PET-OMat-S (machine-learned potential) run on Cl₆Na₃Y [R3̄] finished: volume of the unit cell (hexagonal axes) = 826.9 Å³, number of formula units Z = 3, volume per atom = 27.56 Å³
PBEsol run on CNRuV₃ [C2] finished: volume of the unit cell (12 atoms) = 125.8 Å³
MS2 run on HfNb₂S₂ [I4mm] finished: volume of the unit cell = 178.5 Å³, number of formula units Z = 2
r²SCAN run on Li₂Pb [Cmcm] finished: volume of the unit cell (12 atoms) = 244.5 Å³
PBEsol run on AsFSr₂ [P4/mmm] finished: volume of the unit cell = 101.9 Å³, number of formula units Z = 1
MACE-MPA-0 (machine-learned potential) run on CoO₆TiY₂ [P4/mmm] finished: volume of the unit cell = 115.3 Å³, number of formula units Z = 1
r2SCAN+rVV10 run on MnCd2P2 [C2/m] finished: volume of the unit cell (10 atoms) = 197.8 Å³, volume per atom = 19.78 Å³
PET-OMat-S (machine-learned potential) run on Al₃La [R3̄m] finished: volume of the unit cell (hexagonal axes) = 767.4 Å³, number of formula units Z = 9
PBEsol run on As₂GaIn₃Sb₂ [Amm2] finished: volume of the unit cell = 478.5 Å³, number of formula units Z = 2
PBE run on ordered Sn₁.₅Ge₀.₅SiN₄ [Pm] finished: volume of the unit cell = 195.1 Å³, number of atoms in the cell = 14
EAM (force field) run on NiPd [R3̄m] finished: volume of the unit cell (hexagonal axes) = 79.22 Å³, number of atoms in the cell = 6
r²SCAN run on Mo₂N₃Ta [R32] finished: volume of the unit cell (hexagonal axes) = 185.8 Å³, number of atoms in the cell = 18
r²SCAN run on NiCd3 [P42/mnm] finished: volume of the unit cell = 314.7 Å³, number of atoms in the cell = 16, volume per atom = 19.67 Å³
PET-OMAD-S (machine-learned potential) run on HgPbSTe [R3m] finished: volume of the unit cell (hexagonal axes, Z = 3) = 400.8 Å³
r²SCAN run on Ga₃NbRu₄ [Pmmm] finished: volume of the unit cell (8 atoms) = 112.6 Å³
r²SCAN run on Ta2WMn [Fm-3m] finished: volume of the unit cell = 250.6 Å³, number of atoms in the cell = 16, volume per atom = 15.66 Å³
rVV10 run on Sc3BiSeTe5 [Cm] finished: volume of the unit cell (20 atoms) = 620.7 Å³
r2SCAN+D3(BJ)-ATM run on GeHfO₄ [F4̄3m] finished: volume of the unit cell = 602.8 Å³, number of atoms in the cell = 24, volume per atom = 25.12 Å³
CHGNet 0.3.0 (machine-learned potential) run on F₄MnNi [Cmmm] finished: volume of the unit cell = 151.3 Å³, number of formula units Z = 2, volume per atom = 12.61 Å³
r²SCAN run on CaLaCo [P-3m1] finished: volume of the unit cell = 193.9 Å³, number of formula units Z = 2
MACE-MPA-0+D3(BJ) (machine-learned potential) run on CdMgS₄Zn₂ [I4̄2m] finished: volume of the unit cell = 344.0 Å³, number of formula units Z = 2
MACE-MPA-0 (machine-learned potential) run on CIn₂Mg₆ [P4/mmm] finished: volume of the unit cell (9 atoms) = 181.4 Å³
HSE06 run on HfNa₂S₃ [Fddd] finished: volume of the unit cell = 1987 Å³, number of atoms in the cell = 96
r²SCAN run on AlBV [Cmcm] finished: volume of the unit cell (12 atoms) = 130.0 Å³, volume per atom = 10.83 Å³
r²SCAN run on Al₄La₆Pt₁₃ [Im3̄m] finished: volume of the unit cell = 923.2 Å³, number of formula units Z = 2
PBE+D3(BJ) run on HfSSe [P3m1] finished: volume of the unit cell (Z = 1) = 68.58 Å³
PBE run on WSi2 [P6/mmm] finished: volume of the unit cell = 42.33 Å³, number of formula units Z = 1, volume per atom = 14.11 Å³
r²SCAN run on F₆NiPd₂ [P4₂/mnm] finished: volume of the unit cell = 233.8 Å³, number of atoms in the cell = 18, volume per atom = 12.99 Å³
r²SCAN run on Y3Cu2Ga [P-3m1] finished: volume of the unit cell (Z = 2) = 258.6 Å³, volume per atom = 21.55 Å³
MACE-MPA-0+D3(BJ) (machine-learned potential) run on TiS5 [Cmcm] finished: volume of the unit cell = 492.0 Å³, number of formula units Z = 4
LDA run on MgCo2Si [Fm-3m] finished: volume of the unit cell (Z = 4) = 174.5 Å³, volume per atom = 10.90 Å³
r²SCAN run on TmYMn2C2 [P-4m2] finished: volume of the unit cell = 96.90 Å³, number of formula units Z = 1